Computed values

β-YF3 | a fit to the RPA's screening (on r2SCAN's bands) | inverse range of the screening: 1.49 Å⁻¹
CdIn2GeN4 (space group I-42m) | a fit to the RPA's screening (on r2SCAN's bands) | inverse range of the screening: 1.35 Å⁻¹
B2O3 (space group Aea2) | a fit to the RPA's screening (on r2SCAN's bands) | inverse range of the screening: 1.58 Å⁻¹
Sr3Zr2Ti(BO3)6 (space group P-1) | a fit to the RPA's screening (on r2SCAN's bands) | inverse range of the screening: 1.40 Å⁻¹
orthorhombic MgSiN2 | a fit to the RPA's screening (on r2SCAN's bands) | inverse range of the screening: 1.40 Å⁻¹
AgReO4 (silver rhenium oxide) (space group I4_1/a) | a fit to the RPA's screening (on r2SCAN's bands) | inverse range of the screening: 1.39 Å⁻¹
Ba3PbS4 (barium lead sulfide) (space group Pm-3m) | a fit to the RPA's screening (on r2SCAN's bands) | inverse range of the screening: 1.19 Å⁻¹
CuMg2AlS4 (space group Pmn21) | a fit to the RPA's screening (on r2SCAN's bands) | inverse range of the screening: 1.23 Å⁻¹
La2Si3O9 (space group P6_3/m) | a fit to the RPA's screening (on r2SCAN's bands) | inverse range of the screening: 1.38 Å⁻¹
K2Ca2NClF2 (space group R-3m) | a fit to the RPA's screening (on r2SCAN's bands) | inverse range of the screening: 1.32 Å⁻¹
Ge4SiS6 (space group Cc) | a fit to the RPA's screening (on r2SCAN's bands) | inverse range of the screening: 1.20 Å⁻¹
HgCdTe2 (mercury cadmium telluride) (space group Pna2_1) | a fit to the RPA's screening (on r2SCAN's bands) | inverse range of the screening: 1.13 Å⁻¹
Hg2SbF6 (space group P-1) | a fit to the RPA's screening (on r2SCAN's bands) | inverse range of the screening: 1.09 Å⁻¹
Sc2MoO6 (scandium molybdenum oxide) (space group P4_2/mnm) | a fit to the RPA's screening (on r2SCAN's bands) | inverse range of the screening: 1.40 Å⁻¹
HgCd2F6 (mercury cadmium fluoride) (space group P-6) | a fit to the RPA's screening (on r2SCAN's bands) | inverse range of the screening: 1.50 Å⁻¹
Ba2Sc2O5 (space group P4/mmm) | a fit to the RPA's screening (on r2SCAN's bands) | inverse range of the screening: 1.39 Å⁻¹
sulvanite-type Cu3NbS4 | a fit to the RPA's screening (on r2SCAN's bands) | inverse range of the screening: 1.28 Å⁻¹